DFT-r2SCAN gives ScPtCu₂ in No. 139 a modulus of rigidity (G) of 51.7 GPa, a Young's modulus (Y) of 139 GPa, a Poisson coefficient of 0.35, a density of 10.6 g/cm3, a bulk modulus of 152 GPa and a universal elastic anisotropy index of 1.0.
r2SCAN+rVV10 gives CrTa₂Te₂Se₄ in No. 7 a modulus of rigidity (G) of 21.4 GPa, a Young's modulus (Y) of 54.5 GPa, a Poisson coefficient of 0.28, a density of 7.71 g/cm3, a bulk modulus of 33.2 GPa and a universal elastic anisotropy index of 3.6.
r2SCAN+U predicts that CrSbO4 in Cmmm has a modulus of rigidity (G) of 119 GPa and a Young's modulus (Y) of 303 GPa.
DFT-r2SCAN gives MoCoSi in Imma a modulus of rigidity (G) of 175 GPa and a Young's modulus (Y) of 435 GPa.
DFT-r2SCAN gives ScHf₃Zr₃N₈ in No. 166 a modulus of rigidity (G) of 177 GPa, a Young's modulus (Y) of 429 GPa, a Poisson coefficient of 0.21, a density of 8.73 g/cm3, a bulk modulus of 246 GPa and a universal elastic anisotropy index of 0.08.
DFT-r2SCAN gives HfTaMn₂ in No. 123 a modulus of rigidity (G) of 87.7 GPa, a Young's modulus (Y) of 230 GPa, a Poisson coefficient of 0.31, a density of 13.1 g/cm3, a bulk modulus of 201 GPa and a universal elastic anisotropy index of 0.60.
DFT-r2SCAN gives TaAuAl₂ in No. 123 a modulus of rigidity (G) of 75.5 GPa, a Young's modulus (Y) of 196 GPa, a Poisson coefficient of 0.30, a density of 11.2 g/cm3, a bulk modulus of 162 GPa and a universal elastic anisotropy index of 0.20.
DFT-r2SCAN gives Sc₉B₆N₄H₄ in No. 156 a modulus of rigidity (G) of 141 GPa and a Young's modulus (Y) of 325 GPa.
DFT-r2SCAN predicts that Zr₂FePtSb₂ in No. 122 has a modulus of rigidity (G) of 72.3 GPa, a Young's modulus (Y) of 186 GPa, a Poisson coefficient of 0.29, a density of 9.28 g/cm3, a bulk modulus of 146 GPa and a universal elastic anisotropy index of 0.03.
r2SCAN+rVV10 predicts that C₁₈H₁₆N₁₄O₂Zn in No. 2 has a modulus of rigidity (G) of 10.0 GPa, a Young's modulus (Y) of 26.9 GPa, a Poisson coefficient of 0.35, a density of 1.87 g/cm3, a bulk modulus of 22.0 GPa and a universal elastic anisotropy index of 9.2.
DFT-r2SCAN gives HfTiN in No. 65 a modulus of rigidity (G) of 114 GPa and a Young's modulus (Y) of 290 GPa.
r2SCAN+rVV10 predicts that Pd₅SnTe₂ in No. 139 has a modulus of rigidity (G) of 36.6 GPa, a Young's modulus (Y) of 89.6 GPa, a Poisson coefficient of 0.22, a density of 9.51 g/cm3, a bulk modulus of 50.2 GPa and a universal elastic anisotropy index of 0.56.
DFT-r2SCAN predicts that MnFeGa in P63/mmc has a modulus of rigidity (G) of 80 GPa and a Young's modulus (Y) of 203 GPa.
DFT-r2SCAN gives CaY₂Al₉ in No. 166 a modulus of rigidity (G) of 35.8 GPa, a Young's modulus (Y) of 93.0 GPa, a Poisson coefficient of 0.30, a density of 3.22 g/cm3, a bulk modulus of 76.5 GPa and a universal elastic anisotropy index of 1.1.
r2SCAN+rVV10 predicts that SiAs₄S₈ in No. 82 has a modulus of rigidity (G) of 8 GPa and a Young's modulus (Y) of 20 GPa.
DFT-r2SCAN gives Ca₂Pt₂InSn₃ in No. 8 a modulus of rigidity (G) of 35.7 GPa, a Young's modulus (Y) of 92.2 GPa, a Poisson coefficient of 0.29, a density of 8.58 g/cm3, a bulk modulus of 71.0 GPa and a universal elastic anisotropy index of 0.99.